{"formula": "orthorhombic ordered Hg0.5Cd0.5Se", "sg": "Pmn2_1", "xc": "r2SCAN+rVV10", "Bader partial charge averaged over Hg sites [e]": 0.44, "Bader partial charge averaged over Cd sites [e]": 0.81, "Bader partial charge averaged over Se sites [e]": -0.63}
{"formula": "orthorhombic Zr2MoGe6", "sg": "C222", "xc": "DFT-r2SCAN", "mean atoms-in-molecules (AIM) basin volume for Zr [Å³]": 14.0, "mean atoms-in-molecules (AIM) basin volume for Mo [Å³]": 16.7, "mean atoms-in-molecules (AIM) basin volume for Ge [Å³]": 18.0}
{"formula": "PdHfO4", "sg": "P2/c", "xc": "DFT-r2SCAN", "magnetic moment [μ_B/atom]": 0.00}
{"formula": "rhombohedral Sc8As3Te4S", "sg": "R-3m", "xc": "DFT-r2SCAN", "N(E_F) including spin-orbit coupling [per eV per atom]": 0.44}
{"formula": "tetragonal MgCrPd6", "sg": "P4/mmm", "xc": "DFT-PBEsol", "current-weighted electron mean free path at 300 K [nm]": 5.8, "magnitude of the current spin polarization [%]": 0.0}
{"formula": "monoclinic Ba4SbI5(100) surface", "sg": "C2/m", "case": "thickness t = 10.1 Å", "xc": "r2SCAN+rVV10", "calculated direct band gap [eV]": 1.752}
{"formula": "monoclinic CaSn3S4", "sg": "Pm", "xc": "r2SCAN and r2SCAN+rVV10", "max. polar LO freq. [1/cm]": 286}
{"formula": "orthorhombic BaMnO(BO3)", "sg": "Pnma", "xc": "r2SCAN+U", "Bader partial charge averaged over Ba sites [e]": 1.62, "Bader partial charge averaged over Mn sites [e]": 1.83, "Bader partial charge averaged over B sites [e]": 2.40, "Bader partial charge averaged over O sites [e]": -1.46}
{"formula": "monoclinic BaCu2Ga2", "sg": "C2/c", "xc": "DFT-r2SCAN", "Drude plasma energy ħΩ_p [eV]": 2.89, "rms electron group velocity at E_F [×10⁵ m/s]": 4.82, "ρ·λ [×10⁻¹⁶ Ω m²]": 30.6, "minimum plasma frequency [eV]": 2.55, "maximum plasma frequency [eV]": 3.21, "resistivity × MFP along the best axis [×10⁻¹⁶ Ω m²]": 24.9}
{"formula": "triclinic C6H5Cl3Se", "sg": "P-1", "xc": "DFT-HSE06", "calculated energy gap [eV]": 3.02}
{"formula": "tetragonal NH4AlBr4", "sg": "I4_1/a", "xc": "r2SCAN+rVV10", "energy separation ΔE to the next valence band [eV]": 0.00}
{"formula": "monoclinic Cu2Ni3Se8", "sg": "C2/m", "xc": "DFT-r2SCAN", "interband contribution to ε_2 at 0.5 eV": 66, "interband contribution to ε_2 at 0.75 eV": 49, "interband contribution to ε_2 at 1 eV": 39, "interband contribution to ε_2 at 1.25 eV": 28, "interband contribution to ε_2 at 1.5 eV": 23, "interband contribution to ε_2 at 2 eV": 19}